Calculated properties

| compound | symmetry | case | functional | result |
|---|---|---|---|---|
| YCu₂Ge₂ | I4/mmm, tetragonal | neutral Y monovacancy, Y-rich conditions | r²SCAN | formation energy before relaxation 4.12 eV; total magnetic moment change ΔM 0.0 Bohr magnetons |
| CrB-type calcium monosilicide | Cmcm, orthorhombic | neutral Ca monovacancy, Ca-rich conditions | r²SCAN | formation energy before relaxation 2.34 eV |
| α-sodium closo-dodecaborate | - | neutral B monovacancy, 4e site (0.26, 0.6, 0.43), under B-rich conditions | r²SCAN | formation energy before relaxation 7.13 eV; total magnetic moment change ΔM 1 Bohr magnetons |
| SrMgGe | Pnma, orthorhombic | neutral Ge monovacancy, Ge-rich conditions | r²SCAN | formation energy before relaxation 3.21 eV; total magnetic moment change ΔM 1.9 Bohr magnetons |
| Ba₂ZrTiO₆ | Fm3̄m, cubic | neutral Zr monovacancy, Zr-rich conditions | r²SCAN | formation energy before relaxation 18.04 eV; total magnetic moment change ΔM 2 Bohr magnetons |
| La₂WO₆ | Pmn2₁, orthorhombic | neutral O monovacancy, under O-rich growth conditions, 2a site at x = 0, y = 0.01, z = 0.54 | r²SCAN | formation energy before relaxation 5.86 eV; total magnetic moment change ΔM 0.0 Bohr magnetons |
| uranium nitride bromide | P4/nmm, tetragonal | neutral Br monovacancy, Br-rich conditions | r²SCAN+rVV10 | formation energy before relaxation 3.58 eV |
| NiAl3 | Pnma | neutral Al vacancy, site 4c at 0.49 0.25 0.92, Al-rich | r²SCAN | formation energy before relaxation 1.88 eV; total magnetic moment change ΔM 0.0 Bohr magnetons |
| Hf4CuP | P4/mcc | neutral Cu vacancy, Cu-rich | r²SCAN | formation energy before relaxation 1.48 eV; total magnetic moment change ΔM 0.0 Bohr magnetons |
| Y₂SiO₄(CO₃) | P1̄, triclinic | neutral O monovacancy, 2i site at (0.48, 0.35, 0.12), O-rich conditions | r²SCAN | formation energy before relaxation 5.24 eV; total magnetic moment change ΔM 0.0 Bohr magnetons |
| fcc lanthanum | Fm3̄m, cubic | neutral vacancy, La-rich conditions | r²SCAN | formation energy before relaxation 1.54 eV |
| D03-ordered triiron aluminide | - | neutral Fe monovacancy, Wyckoff 8c, x = 0.25, y = 0.25, z = 0.25, iron-rich | r²SCAN | formation energy before relaxation 1.45 eV; total magnetic moment change ΔM -1.8 Bohr magnetons |
| BiIn₃S₆ | P2₁/m, monoclinic | neutral S monovacancy, 2e site (0.15, 0.25, 0.11), under S-rich conditions | r²SCAN+rVV10 | formation energy before relaxation 3.17 eV; total magnetic moment change ΔM 0.0 Bohr magnetons |
| Heusler Co₂MnGe | - | neutral Co monovacancy, Co-rich conditions | r²SCAN | formation energy before relaxation 1.35 eV; total magnetic moment change ΔM -2 Bohr magnetons |
| Mg₂GaPN₄ | Pmn2₁, orthorhombic | neutral Mg monovacancy, Mg-rich conditions | r²SCAN | formation energy before relaxation 6.83 eV; total magnetic moment change ΔM 2 Bohr magnetons |
| MnAuSn | F4̄3m, cubic | neutral Au monovacancy, Au-rich conditions | r²SCAN | formation energy before relaxation 2.08 eV; total magnetic moment change ΔM -0.3 Bohr magnetons |